Calculated properties

With r²SCAN, we obtain for rhombohedral TaB₃ [R-3m] a conventional cell volume (hexagonal axes, Z = 6) of 214.3 Å³.
Calculations on trigonal CdHgZnTe₃ [P3m1] with r²SCAN yield a conventional cell volume (6 atoms) of 198.4 Å³ and a volume per atom of 33.06 Å³.
Calculations on NaCl-type cerium phosphide with SevenNet-l3i5 (machine-learned potential) yield a conventional cell volume of 194.9 Å³, a number of atoms in the cell of 8 and a volume per atom of 24.36 Å³.
With PET-OMat-S (machine-learned potential), we obtain for orthorhombic TiWSi₄ [Amm2] a conventional cell volume of 170.1 Å³ and a number of formula units Z of 2.
With r²SCAN, we obtain for tetragonal Re₂₀Zn₃Al₇ [P4/mmm] a conventional cell volume (30 atoms) of 426.0 Å³.
With BEEF-vdW, we obtain for SrB2PtO6 [R-3] a conventional cell volume (hexagonal axes, Z = 3) of 360.4 Å³.
Calculations on cubic lithium oxide [Pn-3m] with revTPSS yield a conventional cell volume (Z = 2) of 71.90 Å³.
Calculations on monoclinic C₁₂Cl₈N₄O₂ [C2/m] with rVV10 yield a conventional cell volume (52 atoms) of 807.0 Å³ and a volume per atom of 15.52 Å³.
Calculations on orthorhombic MnZnTe₂ [Pnnm] with LDA yield a conventional cell volume (8 atoms) of 163.4 Å³.
With HSE06, we obtain for Sr2Ti2O5 [P4/mmm] a conventional cell volume of 116.4 Å³ and a number of formula units Z of 1.
With PBEsol, we obtain for tetragonal Au₄VO₄ [I-42m] a conventional cell volume of 267.6 Å³ and a number of formula units Z of 2.
Calculations on HfZr2PdNiCuAl3 [Pm] with r²SCAN yield a conventional cell volume (Z = 1) of 148.8 Å³.
With HSE06, we obtain for YFe2Ga2C [P4/mmm] a conventional cell volume of 80.00 Å³, a number of atoms in the cell of 6 and a volume per atom of 13.33 Å³.
With PBE, we obtain for CsCl-type HfOs a conventional cell volume (Z = 1) of 34.51 Å³.
With PBE+D3(BJ)-ATM, we obtain for tetragonal ZrNbO₄ [P4/mmm] a conventional cell volume of 63.79 Å³ and a number of atoms in the cell of 6.
Calculations on rhombohedral GeSi₁₁C₂ [R3m] with HSE06 yield a conventional cell volume (hexagonal axes) of 728.8 Å³, a number of formula units Z of 3 and a volume per atom of 17.35 Å³.
Calculations on trigonal Cu₂HfP₂ [P-3m1] with PET-OMAD-S (machine-learned potential) yield a conventional cell volume of 74.29 Å³ and a number of formula units Z of 1.
Calculations on monoclinic Rb₄P₂S₆ [P2₁/c] with r²SCAN+rVV10 yield a conventional cell volume (Z = 4) of 1423 Å³.
Calculations on tetragonal Zn₃O₂Se [P4₂/mnm] with r²SCAN+rVV10 yield a conventional cell volume (Z = 4) of 366.7 Å³.
Calculations on alpha-hafnium with rVV10 yield a conventional cell volume of 45.34 Å³ and a number of atoms in the cell of 2.
Calculations on tetragonal PbSnHf₂O₆ [P4/mmm] with revPBE yield a conventional cell volume (Z = 1) of 145.3 Å³ and a volume per atom of 14.53 Å³.
Calculations on monoclinic CsHTe [P2₁/m] with r²SCAN yield a conventional cell volume of 242.1 Å³ and a number of formula units Z of 2.
With r²SCAN+rVV10, we obtain for antifluorite lithium sulfide a conventional cell volume of 182.5 Å³, a number of atoms in the cell of 12 and a volume per atom of 15.21 Å³.
Calculations on Co4P4Se3S [R3] with PBEsol+U yield a conventional cell volume (hexagonal axes, 36 atoms) of 497.0 Å³.
With LDA, we obtain for HfZrB4 [P6/mmm] a conventional cell volume of 58.18 Å³ and a number of atoms in the cell of 6.
Calculations on beta-Cu2HgI4 [I-42m] with r²SCAN+rVV10 yield a conventional cell volume (Z = 2) of 449.0 Å³.
With HSE06, we obtain for orthorhombic Na₄ZnWN₄ [I222] a conventional cell volume of 288.8 Å³ and a number of atoms in the cell of 20.
Calculations on cubic CeAg₂In [Fm-3m] with r²SCAN yield a conventional cell volume (Z = 4) of 363.4 Å³.
Calculations on Sr4NiHg [F-43m] with r²SCAN yield a conventional cell volume (96 atoms) of 3344 Å³ and a volume per atom of 34.83 Å³.
With r²SCAN, we obtain for tetragonal Cu₄Ru₂NiAl₉ [P4mm] a conventional cell volume (Z = 1) of 211.5 Å³.
With HSE06, we obtain for orthorhombic CaLaNiCu [Amm2] a conventional cell volume (Z = 2) of 190.4 Å³.
With r²SCAN, we obtain for tetragonal Fe₁₃CoIr₂ [P4/mmm] a conventional cell volume (16 atoms) of 194.1 Å³.